With DFT (PBEsol), we obtain for a substitutional Hf impurity at the Ta site (HfTa) in TaZn₂Al₅ (C2/m) (1 in 4) a substitutional energy of -0.55 eV. Calculations on a substitutional Fe impurity at the Pt site (FePt) in CaPtIn₅ (P4/mmm) (1 in 4) with DFT (PBEsol) yield a substitutional energy of 1.90 eV. Calculations on a substitutional Bi impurity at the Ta site (BiTa) in M'-yttrium orthotantalate (P2/c) (1 in 4) with r²SCAN+D3(BJ)-ATM yield a substitutional energy of 8.16 eV. Calculations on Nb substituting for Mo (site 1 of 3) in WMo7 (R-3m) (1 in 28) with MS-B86bl (remark: doubtful: it includes the strain energy of another functional's geometry) yield a substitutional energy of -0.41 eV. With DFT-LDA, we obtain for a substitutional P impurity at the O site (PO) in Zr₆NO (P3̄1c) (1 in 4) (remark: doubtful: it includes the strain energy of another functional's geometry) a substitutional energy of 4.21 eV. Calculations on a substitutional Pt impurity at the Ag site (PtAg) in Ba₃MgAg₂ (P4/mmm) (1 in 8) with r²SCAN+SOC yield a substitutional energy of -1.00 eV. Calculations on a substitutional Ti impurity at the In site (TiIn) (site 1 of 4) in In₄Al₃PAs₆ (R3m) (1 in 12) with PET-OMat-S (machine-learned potential) yield a substitutional energy of 0.02 eV. With SCAN+rVV10, we obtain for a substitutional Al impurity at the Si site (AlSi) in CuInSiO₄ (Imma) (1 in 6) (remark: doubtful: it includes the strain energy of another functional's geometry) a substitutional energy of -0.32 eV. With r2SCAN meta-GGA, we obtain for V substituting for Ta in Ta2GaC MAX phase (P63/mmc) (1 in 16) a substitutional energy of 0.10 eV. With r2SCAN meta-GGA, we obtain for a substitutional Ca impurity at the In site (CaIn) in indium monoantimonide-I (1 in 16) a substitutional energy of -0.29 eV. Calculations on a substitutional Mn impurity at the Fe site (MnFe) in FeCo₂AlC (P2/m) (1 in 6) with MACE-MPA-0 (machine-learned potential) yield a substitutional energy of -0.02 eV. With r2SCAN meta-GGA, we obtain for a substitutional Ge impurity at the Ga site (GeGa) (site 2 of 2) in Ga₂AlB₂P₅ (Cm) (1 in 10) a substitutional energy of 1.79 eV. With HSE06 hybrid DFT, we obtain for a substitutional Cl impurity at the Br site (ClBr) in a sheet of Sr₂SeBr₂ (1 in 14) a substitutional energy of -0.41 eV. With HSE06 hybrid DFT, we obtain for a substitutional Cd impurity at the Ag site (CdAg) (2-fold site) in silver antimony disulfide (P1̄) (1 in 8) (remark: doubtful: it includes the strain energy of another functional's geometry) a substitutional energy of 0.70 eV. With HSE06 hybrid DFT, we obtain for a substitutional P impurity at the Sn site (PSn) in copper zinc tin selenide (I4̄2m) (1 in 4) (remark: doubtful: it includes the strain energy of another functional's geometry) a substitutional energy of 2.23 eV. Calculations on a substitutional Pt impurity at the Pd site (PtPd) in Fe₂RhPd (P4/mmm) (1 in 8) with DFT (PBEsol) yield a substitutional energy of -0.42 eV. Calculations on a substitutional Zn impurity at the Ga site (ZnGa) in NbRhCoGa (F4̄3m) (1 in 8) with PET-OMat-S (machine-learned potential) yield a substitutional energy of 0.28 eV. Calculations on a substitutional Hg impurity at the Zn site (HgZn) in La₂Ir₄ZnGe₃ (P4̄m2) (1 in 4) with HSE06 hybrid DFT yield a substitutional energy of 1.29 eV. With r2SCAN meta-GGA, we obtain for a substitutional Cd impurity at the Al site (CdAl) (site 1 of 3) in Ca₂Pt₃CuAl₄ (C222) (1 in 12) a substitutional energy of 1.17 eV. With vdW-DF2, we obtain for a substitutional Ir impurity at the Ru site (IrRu) in Ca₂RuNiGe₂ (P4̄m2) (1 in 4) (remark: doubtful: it includes the strain energy of another functional's geometry) a substitutional energy of -0.22 eV. Calculations on a substitutional Al impurity at the Zn site (AlZn) in SrAu₃Zn₂ (P6/mmm) (1 in 12) with r2SCAN meta-GGA yield a substitutional energy of -0.30 eV. Calculations on a substitutional Br impurity at the Te site (BrTe) (site 5 of 10) in Ta₄WTe₁₀ (Cm) (1 in 30) with MACE-MPA-0 (machine-learned potential) (remark: doubtful: it includes the strain energy of another functional's geometry) yield a substitutional energy of -0.24 eV. Calculations on a substitutional W impurity at the Sn site (WSn) in IrSn₂ (Fm3̄m) (1 in 16) with GAM (remark: doubtful) yield a substitutional energy of 1.73 eV. Calculations on Pb substituting for Al (site 6 of 6) in Al8P7As (Amm2) (1 in 16) with DFT (PBEsol) yield a substitutional energy of 2.29 eV.